DFT results

Calculations on Mg3Rh2Ga2 [R-3m] with r2SCAN yield a ⟨q_Bader⟩(Mg) of 1.55 e, a ⟨q_Bader⟩(Rh) of -2.10 e and a ⟨q_Bader⟩(Ga) of -0.22 e.

Calculations on molybdenum disulphide [P63/mmc] with QSGW with the vertex yield a bandgap Eg (QSGW + vertex) of 1.21 eV and a smallest direct gap in vertex-corrected quasiparticle self-consistent GW of 2.21 eV.

With rev-vdW-DF2, we obtain for AlSiS [R-3m] (+0.75% biaxial strain in the (0001) plane) a V/N of 21.8 A^3/atom.

Calculations on Cu4BiP10 [R3m] with r2SCAN yield an imaginary part of the interband dielectric function at 0.5 eV of 11, an imaginary part of the interband dielectric function at 0.75 eV of 10, an imaginary part of the interband dielectric function at 1 eV of 8.7, an imaginary part of the interband dielectric function at 1.25 eV of 10, an imaginary part of the interband dielectric function at 1.5 eV of 9.7 and an imaginary part of the interband dielectric function at 2 eV of 11.

Calculations on a-Si29.1Al12.5O21.6N36.8 with r2SCAN with HSE06's shift (remark: a learned potential made the glass) yield a calculated Eg (Tauc) of 5.071 eV and a n(633 nm) of 1.899.

With r2SCAN, we obtain for the (100) surface of Pr3InO [Pm-3m] (ending in PrIn over Pr2O and, on the other side, ending in Pr2O over PrIn) a mean surface energy γ of 0.97 J/m² and a mean tensile surface stress averaged over in-plane directions of 1.3 N/m.

With PBEsol, we obtain for Pt5Ag [Cmmm] (on the lattice of Pt5Cu) a lowest zone-centre optic mode frequency (negative when imaginary) of 116.1 cm⁻¹.

Calculations on Ta4NbSe10 [R3m] with r2SCAN+rVV10 yield a magnitude of the Ta spin magnetic moment with spin-orbit coupling of 0.35 Bohr magnetons, a magnitude of the Nb spin magnetic moment with spin-orbit coupling of 0.56 Bohr magnetons and a total spin mag. moment incl. SO coupling of 3.64 μB per formula unit.

With r2SCAN, we obtain for Cu16Ta3Nb12WO48 [C2] a volumetric mass density of 5.47 g/cc and a D(EF) of 0.158 per eV per atom.

Calculations on Zr2RhIr [Pm] with r2SCAN yield an elastic modulus c46 of -3.7 GPa.

With HSE06, we obtain for Sc3Pd2Ru [P4/mmm] a lowest zone-centre optic mode frequency (negative when imaginary) of 91.03 cm⁻¹.

With MS2, we obtain for W3Ir5 [Amm2] (on the lattice of V3Ir5) a density of states N(E) averaged over approximately EF ± 0.2 eV of 0.513 states/eV per atom.